DFT results

Calculations on tetragonal Ti6CBi2 (I4/mmm, #139) with DFT (PBEsol) yield a volume of the unit cell of 294.8 Å³ and a number of atoms in the cell of 18.
With DFT (r2SCAN), we obtain for hexagonal CsNaSeO4 (P6_3, #173) a volume of the unit cell of 285.9 Å³ and a number of atoms in the cell of 14.
Calculations on trigonal YCuZn2O4 (P-3m1, #164) with DFT (r2SCAN) yield a volume of the unit cell (8 atoms) of 107.1 Å³.
With DFT (PBEsol), we obtain for trigonal Cd3Se2Te (P3m1, #156) a volume of the unit cell (Z = 1) of 180.9 Å³.
With DFT (r2SCAN), we obtain for Bi2MgTiO6 (P21/c) a volume of the unit cell of 241.0 Å³, a number of formula units Z of 2 and a volume per atom of 12.05 Å³.
With DFT (PBE), we obtain for hexagonal ScIn2GaO6 (P-6m2, #187) a volume of the unit cell of 126.3 Å³, a number of formula units Z of 1 and a volume per atom of 12.63 Å³.
Calculations on orthorhombic Zr6MnFe2Rh3 (Cmmm, #65) with DFT (r2SCAN) yield a volume of the unit cell of 405.9 Å³ and a number of formula units Z of 2.
With optB88-vdW, we obtain for cubic Nb (Fd-3m, #227) a volume of the unit cell (24 atoms) of 457.9 Å³ and a volume per atom of 19.08 Å³.
With DFT (PBEsol), we obtain for orthorhombic RuMo3Si8 (Cmmm, #65) a volume of the unit cell (Z = 2) of 358.2 Å³ and a volume per atom of 14.92 Å³.
Calculations on LaCoSn2 (Cmcm) with r2SCAN+rVV10 yield a volume of the unit cell of 370.1 Å³ and a number of formula units Z of 4.
With DFT (PBE), we obtain for orthorhombic Ag2GeS3 (Cmc2_1, #36) a volume of the unit cell of 551.8 Å³ and a number of formula units Z of 4.
With DFT (PBE), we obtain for Au a volume of the unit cell (4 atoms) of 71.56 Å³ and a volume per atom of 17.89 Å³.
Calculations on orthorhombic ordered Zr0.375Ti0.625Si (Pmm2, #25) with PET-OMAD-S (machine-learned potential) yield a volume of the unit cell of 249.8 Å³ and a number of atoms in the cell of 16.
Calculations on KTaO3 (Pm-3m) with hybrid DFT (HSE06) yield a volume of the unit cell (Z = 1) of 63.35 Å³.
With r2SCAN+rVV10, we obtain for K2Hf2S5 (C2/m) a volume of the unit cell of 448.4 Å³ and a number of formula units Z of 2.
With r2SCAN+rVV10, we obtain for triclinic Na3Li2SrNbNiAs4 (P1, #1) a volume of the unit cell (12 atoms) of 248.2 Å³ and a volume per atom of 20.68 Å³.